Q: What does r²SCAN+rVV10 give for SrMg5Sb4 (space group P-3m1) (at 300 K)?
A: The κ_ph is 1.5 W m⁻¹ K⁻¹, the k_L (no isotope scattering) is 1.5 W m⁻¹ K⁻¹, the lattice thermal conductivity at a crystallite size of 100 nm is 1.2 W m⁻¹ K⁻¹, the lattice thermal diffusivity α_L is 1.1 mm²/s, the isochoric volumetric heat capacity is 1.41 MJ/(m³ K) and the heat-capacity-weighted mean anharmonic linewidth relative to frequency (%) is 4.0.

Task: estimate the r²SCAN result for a Zn atom occupying a Ga lattice site paired with a vacant Ga site in CuAu-I ordered In0.5Ga0.5As (space group P-4m2) (ordered alloy phase) (remark: Zn_Ga–v_Ga(-2) is lower with its parts further apart; the host may rearrange around Zn_Ga–v_Ga(-2); Zn_Ga–v_Ga can rearrange into a lower defect; v_Ga can rearrange into a lower defect).
Answer: E_bind (energy cost of separating the pair) for Zn_{Ga} (q = -1) + Va_{Ga} (q = -1) -> (Zn_{Ga}-Va_{Ga}) (q = -2) -0.27 eV

Q: What does HSE06 give for trigonal silver tin gallium fluoride (AgSnGaF6) (space group P3) (+1.5% isotropic strain within the (0001) plane)?
A: The calculated lowest direct bandgap is 5.205 eV.

Task: estimate the r²SCAN+U+rVV10 result for monoclinic cobalt scandium chloride (CoScCl6) (space group C2).
Answer: conduction-band effective mass at 7° from [101] 2.5 m0, electron effective mass m_e* along the b direction 7.6 m0 and conduction-band effective mass at 7° from [10−1] 28 m0

Q: What does r²SCAN give for monoclinic La-Ni-Ru compound La2Ni2Ru (space group C2/c)?
A: The partial DOS of La 5d states at E_F per eV and La atom is 0.47, the partial DOS of La 4f states at E_F per eV and La atom is 0.068, the partial DOS of Ni 3d states at E_F per eV and Ni atom is 0.79 and the partial DOS of Ru 4d states at E_F per eV and Ru atom is 1.26.

Q: What does r²SCAN+rVV10 give for the W(110)–ML GaSe interface (remark: the sheet didn't stay whole)?
A: The unrelaxed work of separation W_sep is 2.19 J m-2, the out-of-plane spacing between the 2D layer and the electrode is 2.39 Å, the WF of the contact is 5.00 eV and the E_vac(with sheet) − E_vac(without sheet) is -0.316 eV.

Q: What does PBEsol give for tetragonal Cs-Rb-Ca-Bi compound CsRbCa2Bi2 (space group P4mm)?
A: The Voigt–Reuss–Hill shear modulus is 8.67 GPa, the polycrystalline Young's modulus (Hill) is 22.24 GPa, the elastic tensor component C11 is 34.77 GPa, the elastic tensor component C12 is 5.29 GPa, the elastic tensor component C13 is 11.87 GPa and the elastic tensor component C33 is 26.34 GPa.

Task: estimate the optB88-vdW result for Ta2Si (space group I4/mcm) (+2.4% biaxial strain in the (110) plane).
Answer: cell volume per atom 16.7 Å³ per atom

Task: estimate the r²SCAN result for monoclinic HgAg2GeF8 (space group P2/m).
Answer: energy above the hull (EAH) 25 meV atom⁻¹, cohesive energy E_c 3.34 eV atom⁻¹, crystallographic density D_x 5.79 g/cm^3 and formation energy with SOC -1.913 eV atom⁻¹

Task: estimate the r²SCAN result for Dion–Jacobson layered perovskite Nb3Sr2CsO10.
Answer: magnitude of e²qQ/h at the Sr site 12.5 MHz and highest pure quadrupole resonance frequency of strontium 2.09 MHz

Task: estimate the r²SCAN result for tetragonal Ir-V-Ga compound Ir2VGa (space group I4/mmm).
Answer: Re ε_r at 633 nm wavelength 18 and Im(ε) at 633 nm 29

Q: What does r²SCAN give for rhombohedral Fe-Co compound Fe2Co3 (space group R-3m)?
A: The reflection dip wavelength λ_dip is 540 nm and the dip reflectance is 46 %.